Simulation summary

crystal  space group  method  result
CuCa₂Ge  P2₁/m  r2SCAN meta-GGA  resistivity times mean free path along worst axis 61.9 ×10⁻¹⁶ Ω m²; spin polarisation of current -14 %
In₂Au₆Y  C2/m  r2SCAN meta-GGA  resistivity times mean free path along worst axis 19.6 ×10⁻¹⁶ Ω m²
ZnMn₈Ta₃  P3m1  r2SCAN meta-GGA  resistivity times mean free path along worst axis 60.5 ×10⁻¹⁶ Ω m²
Fe₁₇Th₂H₃  R3̄m  r2SCAN meta-GGA  resistivity times mean free path along worst axis 24.8 ×10⁻¹⁶ Ω m²; spin polarisation of current 74 %
NpPd₂K₂Se₄  C2/m  r2SCAN+rVV10  resistivity times mean free path along worst axis 364 ×10⁻¹⁶ Ω m²; spin polarisation of current -2 %
Rh₂Ni₂Co₃  C2/m  r2SCAN meta-GGA  resistivity times mean free path along worst axis 11.1 ×10⁻¹⁶ Ω m²; spin polarisation of current 30 %
Y3CrAl3Si2  P-62m  r2SCAN meta-GGA  resistivity times mean free path along worst axis 101 ×10⁻¹⁶ Ω m²
BiPd₂  I4/mmm  r2SCAN meta-GGA  resistivity times mean free path along worst axis 10.3 ×10⁻¹⁶ Ω m²
YPd2Zn2  P21/m  r2SCAN meta-GGA  resistivity times mean free path along worst axis 18.7 ×10⁻¹⁶ Ω m²
Pt₂MgCaGe₂  P3̄m1  r2SCAN meta-GGA  resistivity times mean free path along worst axis 29.7 ×10⁻¹⁶ Ω m²
SnCo  P6₃/mmc  r2SCAN meta-GGA  resistivity times mean free path along worst axis 30.9 ×10⁻¹⁶ Ω m²
HfPd6Ga  P4/mmm  r2SCAN meta-GGA  resistivity times mean free path along worst axis 22.0 ×10⁻¹⁶ Ω m²
Td-WTe₂  -  r2SCAN+rVV10  resistivity times mean free path along worst axis 403 ×10⁻¹⁶ Ω m²
Zn₃PdTi₈  P4/mmm  r2SCAN meta-GGA  resistivity times mean free path along worst axis 33.7 ×10⁻¹⁶ Ω m²
Nb6WRh  I4/mmm  r2SCAN meta-GGA  resistivity times mean free path along worst axis 16.3 ×10⁻¹⁶ Ω m²
In₅PdLa  P4/mmm  r2SCAN meta-GGA  resistivity times mean free path along worst axis 18.6 ×10⁻¹⁶ Ω m²
In₈SrLi₄  I4/mmm  r2SCAN meta-GGA  resistivity times mean free path along worst axis 21.5 ×10⁻¹⁶ Ω m²
Ru₅MnSc₂B₂  P4/mbm  r2SCAN meta-GGA  resistivity times mean free path along worst axis 21.8 ×10⁻¹⁶ Ω m²; spin polarisation of current -11 %
InZnGd  P6₃/mmc  r2SCAN meta-GGA  resistivity times mean free path along worst axis 23.2 ×10⁻¹⁶ Ω m²; spin polarisation of current -24 %
In₃Zr₅  Fmmm  r2SCAN meta-GGA  resistivity times mean free path along worst axis 36.6 ×10⁻¹⁶ Ω m²
BaIn2Sn2  I4/mmm  r2SCAN meta-GGA  resistivity times mean free path along worst axis 55.6 ×10⁻¹⁶ Ω m²
IrNiLa₂Ge₄  Amm2  r2SCAN meta-GGA  resistivity times mean free path along worst axis 40.4 ×10⁻¹⁶ Ω m²
Sn₃Li₇  P2₁/m  r2SCAN meta-GGA  resistivity times mean free path along worst axis 45.4 ×10⁻¹⁶ Ω m²
Ba2Pd3Sn4Bi  P-4m2  r2SCAN meta-GGA  resistivity times mean free path along worst axis 40.7 ×10⁻¹⁶ Ω m²
PdNiZr₂  Amm2  r2SCAN meta-GGA  resistivity times mean free path along worst axis 21.6 ×10⁻¹⁶ Ω m²
Mo12PtSi3  Pmmm  r2SCAN meta-GGA  resistivity times mean free path along worst axis 25.2 ×10⁻¹⁶ Ω m²
Pd₄La₂SrGe₄  Immm  r2SCAN meta-GGA  resistivity times mean free path along worst axis 27.4 ×10⁻¹⁶ Ω m²
In₂Au₆Ti  C2/m  r2SCAN meta-GGA  resistivity times mean free path along worst axis 18.9 ×10⁻¹⁶ Ω m²
SrIrIn3  Imma  r2SCAN meta-GGA  resistivity times mean free path along worst axis 55.0 ×10⁻¹⁶ Ω m²
Ni2InAl  P4/mmm  r2SCAN meta-GGA  resistivity times mean free path along worst axis 10.1 ×10⁻¹⁶ Ω m²
Y3Ga4Al2  C2/m  r2SCAN meta-GGA  resistivity times mean free path along worst axis 23.8 ×10⁻¹⁶ Ω m²
PtRuMg₄La₂  Amm2  r2SCAN meta-GGA  resistivity times mean free path along worst axis 46.2 ×10⁻¹⁶ Ω m²